monoclinic C$_{12}$H$_6$N$_4$O$_2$Zn in Pc, monoclinic by r²SCAN+rVV10 and r²SCAN → largest shear thickness coupling k2 3.2 %, largest clamped film e31f 0.26 C/m², largest harvesting figure 2.3 GPa
cubic Sr$_4$SiAs$_4$ in P$\bar{4}$3n, cubic by r²SCAN+rVV10 → electrons per atom (filled shells, Si 3p) 2.6, electrons per atom (filled shells, As 4s) 1.7, band centre from the valence band top (filled shells, As 4s) -9.65 eV, electrons per atom (filled shells, As 4p) 4.6, band centre from the valence band top (filled shells, As 4p) -1.44 eV
BiInSe2 in C2/m by r²SCAN+rVV10 → permittivity at 633 nm (ε1) 14, permittivity at 633 nm (ε2) 6.7
monoclinic Tl$_2$U$_2$SnTe$_6$ in C2/m, monoclinic by HSE06 → calculated least direct gap 1.16 eV
rhombohedral Mn$_2$FeCr$_3$O$_8$ in R$\bar{3}$m, rhombohedral, at a temperature of 600 K by r²SCAN+U → lattice thermal conductivity 11 W/(m K), isotopically pure lattice thermal conductivity 11 W/(m K), lattice thermal conductivity in 100 nm grains 6.8 W/(m K), lattice thermal diffusivity 3.2 mm²/s, isochoric heat capacity 3.53 MJ/(m³ K), heat capacity weighted anharmonic linewidth percent of frequency 1.9
monoclinic Cs$_2$SrZn$_2$S$_4$ in C2/m, monoclinic by HISS → calculated band gap 4.0 eV
hexagonal LaAu$_2$Ga$_3$ in P6/mmm, hexagonal by r2SCAN → calculated band gap 0.0 eV
monoclinic AmSbO$_4$ in P2$_1$/c, monoclinic by r2SCAN → largest spin moment within a sphere 5.40 μB, best other order less best altermagnet -0.3 meV per magnetic atom
rhombohedral KScS$_2$ in R$\bar{3}$m, rhombohedral by r²SCAN+D3(BJ)-ATM → formation energy -2.1 eV/atom
Sc3CrC3 in Cmcm, (010) surface, no spin by PBEsol → surface energy 1.4 J/m2
trigonal CaMg$_2$As$_2$ in P$\bar{3}$m1, trigonal by HSE06 + spin-orbit coupling → undoped Seebeck coefficient (a, 900 K) -647 μV/K, undoped Seebeck coefficient (c, 900 K) 670 μV/K
NbCu2 in Fd-3m by HSE06 → density of states within about 0.4 eV of the Fermi level 0.531 states/eV per atom, spin polarisation near the Fermi level -29.44 %, largest spin moment on one atom 1.072 μB